F$_6$K$_2$Pb (space group P$\bar{3}$m1) | r2SCAN | elastic constant (C11): 55.1 GPa | elastic constant (C12): 21.5 GPa | elastic constant (C13): 20.2 GPa | elastic constant (C33): 42.1 GPa | elastic constant (C44): 14.3 GPa | elastic constant (C14): -1.4 GPa
AgCu$_2$Se$_4$Ta (space group P$\bar{4}$2m), Ti$_{\mathrm{Ta}}$ | r2SCAN+rVV10 with HSE06 band edges | transition level above valence band (0/-1): 0.25 eV | transition level below conduction band (0/-1): 2.06 eV
tetragonal CuAlTe$_2$ (110)/tetragonal AgInSe$_2$ (110) stack | HSE06 (remark: not checked against measurements) | valence offset (film less substrate): 0.63 eV | conduction offset (film less substrate): 1.85 eV
zircon (O$_4$SiZr), V$_{\mathrm{Si}}$-V$_{\mathrm{O}}$ pair | HSE06 (remark: v_O–v_Si can rearrange into a lower defect; v_Si can rearrange into a lower defect) | binding energy (positive if they attract) (Fermi level at mid-gap): 5.58 eV | binding energy (positive if they attract) (Fermi level at the host's own trapped electron's level): -0.70 eV
Ca5Bi3F (space group I4/mcm), Bi on F's site | r2SCAN+rVV10 with HSE06 band edges (remark: further charges may be stable) | zero phonon line (electron capture at charge 0): 0.23 eV | relaxation energy (electron capture at charge 0): 0.30 eV | mean phonon energy (electron capture at charge 0): 13 meV | lower bound on the Huang Rhys factor (electron capture at charge 0): 23.5 | classical barrier to nonradiative capture (electron capture at charge 0): 0.00 eV
3R-Se$_2$W, electrons in the conduction band | r2SCAN with spin–orbit coupling (remark: The undoped crystal's own electrons and holes change the coefficient by 10 μV/K or more up to 10¹⁸ per cm³ at 900 K, and the second set's often at heavier doping and lower temperature too. Those values hang on the gap, and on giving electrons and holes the same relaxation time. r2SCAN usually makes a gap too narrow. HSE06 gives these bands a gap of 1.36 eV) | Seebeck coefficient at 300 K (doping 1e+18 per cm³): -500 μV/K | Seebeck coefficient at 300 K (doping 1e+19 per cm³): -304 μV/K | Seebeck coefficient at 300 K (doping 1e+20 per cm³): -131 μV/K | Seebeck coefficient at 300 K (doping 1e+21 per cm³): -68 μV/K
YCo2Ge2 (space group I4/mmm) | r2SCAN | rms displacement along one axis at 298 K (Y): 0.077 Å | rms displacement along one axis at 298 K (Co): 0.072 Å | rms displacement along one axis at 298 K (Ge): 0.070 Å
Fd-3m YPt2(100) on I-4 ZnGa2Te4(100) | r2SCAN+rVV10 with HSE06 band edges (remark: this method failed a lab check: a barrier's change between two metals on one substrate) | electron barrier: 0.86 eV | hole barrier: 0.68 eV
AgTe$_2$Y (space group P$\bar{4}$2$_1$m) | r2SCAN and r2SCAN+rVV10 | highest polar longitudinal frequency: 197 cm-1
In$_3$Sc$_5$Zn (space group P6$_3$/mcm) | r2SCAN | resistivity times mean free path along worst axis: 39.3 ×10⁻¹⁶ Ω m²
alpha-GeTe (space group R3m), Rh$_{\mathrm{Ge}}$ | r2SCAN+rVV10 with HSE06 band edges (remark: further charges may be stable) | transition level above valence band (0/-3): 0.25 eV | transition level below conduction band (0/-3): 0.48 eV
Ca$_2$O$_8$Ti$_3$ (space group C2/m), H$_{\mathrm{i}}$ | r2SCAN with HSE06 band edges (remark: further charges may be stable) | zero phonon line (hole capture at charge 0): 3.73 eV | relaxation energy (hole capture at charge 0): 1.03 eV | mean phonon energy (hole capture at charge 0): 70 meV | lower bound on the Huang Rhys factor (hole capture at charge 0): 14.6 | classical barrier to nonradiative capture (hole capture at charge 0): 1.78 eV | emission peak if radiative (hole capture at charge 0): 2.71 eV